Simulation summary

Ti2V3Ni (#166); MACE-MPA-0 (machine-learned potential); cell volume (hexagonal axes, Z = 3) 258.0 Å³
SrNiSi2 (#160); DFT-r2SCAN; unit cell volume (hexagonal axes, 12 atoms) 231.4 Å³
Ga4TeSeS2 (#156); PBEsol+D3(BJ); cell volume 183.4 Å³; number of formula units Z 1
Sc2Au2CuZnAl2 (#115); DFT-HSE06; unit cell volume (8 atoms) 133.2 Å³; volume per atom 16.65 Å³
wurtzite-derived orthorhombic zinc tin nitride (#33); DFT-PBE; unit cell volume 223.0 Å³; number of atoms in the cell 16; volume per atom 13.94 Å³
TaMoNiGa5 (#25); DFT-PBEsol; unit cell volume 116.1 Å³; number of formula units Z 1
zirconium(IV) selenide (#11); DFT-r2SCAN; volume of the unit cell (6 atoms) 141.8 Å³
Ti3VC2Sb2 (#156); DFT-r2SCAN; volume of the unit cell (8 atoms) 116.5 Å³
KLiTe (Pnma); DFT-r2SCAN; cell volume V 349.7 Å³; number of formula units Z 4
BaSrScNbO6 (#146); LAK; unit cell volume (hexagonal axes) 422.5 Å³; number of formula units Z 3; volume per atom 14.08 Å³
Al2Ga2SeTe5 (P1); DFT-PBEsol; unit cell volume 298.7 Å³; number of formula units Z 1
CaNbNO2 (I4/mcm); GAM; unit cell volume 251.0 Å³; number of atoms in the cell 20
InAl3P3As (#156); DFT-PBEsol; cell volume (8 atoms) 177.8 Å³
FeCo2O4 (#227); DFT-PBE; volume of the conventional unit cell 539.9 Å³; number of formula units Z 8
MnAuHg (#107); DFT-r2SCAN; unit-cell volume (Z = 2) 109.1 Å³; volume per atom 18.19 Å³
Hg2Zn5Te7 (I-4m2); MACE-MPA-0+D3(BJ) (machine-learned potential); unit cell volume 850.6 Å³; number of formula units Z 2